Computed values

We ran PBEsol on CuAgSn (R-3m) and found that its ΔH$_{f}$ is 0.06 eV per atom.

When Pt2Mo-type MoNi2 (Immm) is calculated with r2SCAN+rVV10, the ΔH$_{f}$ is -0.04 eV per atom.